Compound  Symmetry  Functional  Unit-cell volume (Z = 2) [Å³]
monoclinic GaCdLiTe3  Cm  DFT (PBEsol)  369.0